Calculations on neutral Ta_{Sn} (site 2 of 2) in Ta2Sn3Se10 (P-3m1) (45-site supercell) with HSE03 yield an electronic density of states near the Fermi level (within about 0.4 eV) of 0.275 states/eV per atom.
With r2SCAN+U, we obtain for SrBiCoRuO6 (Pc) an electron effective mass along [010] of 1.7 m0, a conduction-band effective mass at 6° from the c axis of 2.8 m0 and a CB effective mass me* at 6° from the a* direction of 5.5 m0.
Calculations on RhNb3Se6 (P6322) with r²SCAN yield a N_4d(EF) of Rh in states/(eV·Rh atom) of 0.98, a N_4d(EF) of Nb in states/(eV·Nb atom) of 0.73 and a N_4p(EF) of Se in states/(eV·Se atom) of 0.17.
With r2SCAN with HSE06 band edges, we obtain for Lu3AlO6 (Cmc21) an EC − EF at the n-type dopability limit of 0.34 eV.